Calculated properties

According to DFT (LDA), monoclinic TaSe2H (Cm) has a volume of 16.1 Å³ per atom.